Simulation summary

PtRb2TeSe (Imm2)
functional: r2SCAN+rVV10
shortest Pt–Se distance: 2.52 Å
shortest Pt–Te distance: 2.62 Å
shortest Rb–Te distance: 3.50 Å

Ni2Co (C2/c)
functional: r2SCAN
shortest Co–Co distance: 2.44 Å
shortest Ni–Ni distance: 2.45 Å

Pd4RhSr2Sb3 (P-4m2)
functional: r2SCAN
shortest Pd–Sb distance: 2.60 Å
shortest Rh–Pd distance: 2.69 Å
shortest Sr–Pd distance: 3.35 Å

AuRbSe2 (P4/mbm)
functional: r2SCAN+rVV10
shortest Au–Se distance: 2.49 Å
shortest Rb–Se distance: 3.53 Å

Pd2ZnBi (P4/mmm)
functional: r2SCAN
shortest Pd–Zn distance: 2.65 Å
shortest Pd–Bi distance: 3.06 Å

SrCuP (P63/mmc)
functional: r2SCAN
shortest Cu–P distance: 2.37 Å
shortest Sr–P distance: 3.18 Å

PtNb6Ti2 (C2/m)
functional: r2SCAN
shortest Nb–Nb distance: 2.70 Å
shortest Ti–Pt distance: 2.72 Å

Be3ZnO4 (I-42m)
functional: r2SCAN
shortest Be–O distance: 1.65 Å
shortest Zn–O distance: 1.92 Å

AgK2CsBr4 (Cmcm)
functional: r2SCAN+rVV10
shortest Ag–Br distance: 2.68 Å
shortest K–Br distance: 3.19 Å
shortest Cs–Br distance: 3.62 Å

NiKCs2Br6 (P-3m1)
functional: r2SCAN+U+rVV10
shortest Ni–Br distance: 2.54 Å
shortest K–Br distance: 3.17 Å
shortest Cs–Br distance: 3.64 Å

AlPbCl5 (C2/c)
functional: r2SCAN+rVV10
shortest Al–Cl distance: 2.15 Å
shortest Pb–Cl distance: 2.75 Å

RuYNaH6 (F-43m)
functional: r2SCAN
shortest Ru–H distance: 1.70 Å
shortest Na–H distance: 2.47 Å
shortest Y–H distance: 2.47 Å

MnMgP4O12 (C2/c)
functional: r2SCAN+U
shortest P–O distance: 1.47 Å
shortest Mg–O distance: 2.00 Å
shortest Mn–O distance: 2.10 Å

Ruddlesden–Popper Ti2Ho2O5S2
functional: r2SCAN
shortest Ti–O distance: 1.80 Å
shortest Ho–O distance: 2.42 Å
shortest Ho–S distance: 2.80 Å

HgLiCsCl4 (P2_1/m)
functional: r2SCAN+rVV10
shortest Hg–Cl distance: 2.41 Å
shortest Li–Cl distance: 2.41 Å
shortest Cs–Cl distance: 3.37 Å

Zn3NiZr4 (P4/mmm)
functional: r2SCAN
shortest Zr–Ni distance: 2.79 Å
shortest Zr–Zn distance: 2.87 Å

Co5Si2B (I4/mcm)
functional: r2SCAN
shortest Co–B distance: 2.16 Å
shortest Co–Co distance: 2.17 Å
shortest Co–Si distance: 2.23 Å

Th2Cs2Se5 (Cmce)
functional: r2SCAN+rVV10
shortest Th–Se distance: 2.90 Å
shortest Cs–Se distance: 3.60 Å

NH4AlI4 (I41/a)
functional: r2SCAN+rVV10
shortest N–H distance: 1.03 Å
shortest Al–I distance: 2.55 Å

Mg3NaSi4O11F (C2)
functional: r2SCAN
shortest Si–O distance: 1.57 Å
shortest Mg–O distance: 1.98 Å
shortest Mg–F distance: 2.03 Å
shortest Na–O distance: 2.32 Å

CeCsGeSe4 (P2_1)
functional: r2SCAN+rVV10
shortest Ge–Se distance: 2.33 Å
shortest Ce–Se distance: 3.01 Å
shortest Cs–Se distance: 3.56 Å

CuSe (P6_3mc)
functional: r2SCAN
shortest Cu–Se distance: 2.35 Å

SrCa2YRh (P4/mmm)
functional: r2SCAN
shortest Y–Rh distance: 2.69 Å
shortest Ca–Rh distance: 2.86 Å
shortest Sr–Ca distance: 3.92 Å

K3LaEr2S6 (C2/m)
functional: r2SCAN+rVV10
shortest Er–S distance: 2.74 Å
shortest La–S distance: 2.88 Å
shortest K–S distance: 3.11 Å